DFT results

Q: What does r2SCAN+rVV10 give for monoclinic GaMgAgTe₃ (#8)?
A: The energy above the convex hull is 31 meV per atom, the E_coh per atom is 3.10 eV atom⁻¹, the density is 5.17 g/cm3 and the formation enthalpy with spin-orbit coupling is -0.505 eV atom⁻¹.

Task: estimate the r2SCAN result for stannite copper manganese tin selenide (103) (Cu-terminated, with Se and Sn beneath).
Answer: work function φ 5.26 eV